{"compound": "SiTe", "space_group": "Cmc21", "method": "rev-vdW-DF2", "theoretical smallest direct gap [eV]": 0.452}
{"compound": "Au2HgGeS3Se", "space_group": "Cm", "method": "DFT-HSE06", "remark": "doubtful: it relaxed to a cell whose proportions differ from the given one's by over 8%", "theoretical smallest direct gap [eV]": 1.516, "hole mass (harmonic mean over directions) [m_e]": 0.530}
{"compound": "KZnAs", "space_group": "P4/nmm", "method": "DFT-HSE06", "theoretical smallest direct gap [eV]": 0.841}
{"compound": "Li2AgF3", "space_group": "P-3m1", "system": "under 4.5 GPa", "method": "r²SCANh", "theoretical smallest direct gap [eV]": 3.934, "median energy of the optical transitions [eV]": 12.10}
{"compound": "Mg2Si2PSbAs2", "space_group": "C2", "system": "+3% equibiaxial strain in (001)", "method": "DD-RSH-CAM", "theoretical smallest direct gap [eV]": 1.568}
{"compound": "Tl2Pb2S3", "space_group": "C2/m", "system": "+2% biaxial strain in (001), no Poisson relaxation", "method": "vdW-DF-cx", "theoretical smallest direct gap [eV]": 0.856}
{"compound": "C10H4Cl2N4S4", "space_group": "P21/c", "method": "HSE06+D3(BJ)", "theoretical smallest direct gap [eV]": 1.615}
{"compound": "ZrPdPb", "space_group": "F-43m", "system": "using the TiPdPb cell parameters", "method": "GLLB-SC", "theoretical smallest direct gap [eV]": 1.077}
{"compound": "Sn3Pb3S2Te4", "space_group": "Pm", "system": "-0.5% uniaxial strain along [100]", "method": "DFT-HSE06", "theoretical smallest direct gap [eV]": 0.338}
{"compound": "BeCdZn2S4", "space_group": "R3m", "method": "MGGAC", "theoretical smallest direct gap [eV]": 2.781}
{"compound": "MgB2GeO6", "space_group": "R-3", "method": "evGW0@r²SCAN", "theoretical smallest direct gap [eV]": 8.067}
{"compound": "In2Ga2PAs3", "space_group": "Pmm2", "method": "DFT-HSE06", "theoretical smallest direct gap [eV]": 0.825}
{"compound": "Mg3CdTeS3", "space_group": "R3m", "method": "DFT-r2SCAN", "theoretical smallest direct gap [eV]": 2.158}
{"compound": "ScGa2N3", "space_group": "Immm", "method": "DFT-PBEsol", "theoretical smallest direct gap [eV]": 1.770}
{"compound": "Al5P4As", "space_group": "I-4", "system": "under 2 GPa", "method": "DFT (LDA)", "theoretical smallest direct gap [eV]": 1.761}
{"compound": "TlNbF8", "space_group": "Amm2", "system": "using the ScNbF8 cell parameters", "method": "rSCAN", "theoretical smallest direct gap [eV]": 3.513}